Calculated properties

## Sm₃MnAlS₇ [P6₃, #173]
DFT-r2SCAN results
Curie Weiss temperature without 4f moments: -391 K
slowest magnon speed: 1.5 km/s